Compound  Space group  Method  Result
CuNiPdSn  Pmmm, No. 47  DFT (PBEsol)  conventional cell volume (4 atoms) 55.85 Å³; volume per atom 13.96 Å³
Ga2In3N6Sc  Cm, No. 8  DFT (PBEsol)  conventional cell volume 332.6 Å³; number of formula units Z 2; volume per atom 13.86 Å³
BIr6Mg2  Fm-3m, No. 225  DFT (PBE)  cell volume 513.0 Å³; number of atoms in the cell 36
BaCdFe2O6Sr2  Cm, No. 8  SevenNet-l3i5 (machine-learned potential)  volume of the unit cell 372.7 Å³; number of atoms in the cell 24; volume per atom 15.53 Å³
KRbSe  F-43m, No. 216  hybrid DFT (HSE06)  unit cell volume (Z = 4) 492.5 Å³
bcc Fe  -  DFT-LDA  volume of the unit cell (2 atoms) 21.21 Å³
BGaP2  P-4m2, No. 115  DFT (PBEsol)  unit cell volume 123.7 Å³; number of atoms in the cell 8
alpha-GeTe  -  DFT (r2SCAN)  unit-cell volume (hexagonal axes) 167.2 Å³; number of atoms in the cell 6
Ba2AuBi  Fm-3m  DFT-LDA  cell volume (Z = 4) 535.1 Å³; volume per atom 33.44 Å³
CsF6GeK  P3m1, No. 156  DFT (PBEsol)  volume of the conventional unit cell (Z = 1) 156.1 Å³; volume per atom 17.34 Å³
MoRhTaV  F-43m, No. 216  DFT-LDA  conventional cell volume (16 atoms) 231.7 Å³
N6PuSr3U2  C2/m, No. 12  DFT (r2SCAN)  cell volume V 397.9 Å³; number of atoms in the cell 24
IO2PbSb  Cmcm, No. 63  hybrid DFT (HSE06)  conventional cell volume (Z = 4) 443.5 Å³; volume per atom 22.18 Å³
Au2InY2  P4/mbm, No. 127  DFT (r2SCAN)  volume of the conventional unit cell 234.0 Å³; number of formula units Z 2; volume per atom 23.40 Å³
SbSc3Se2  C2/c, No. 15  DFT (PBEsol)  unit cell volume (Z = 4) 509.1 Å³
AlGa2Sb3  P3m1, No. 156  DFT (PBE)  conventional cell volume (6 atoms) 180.1 Å³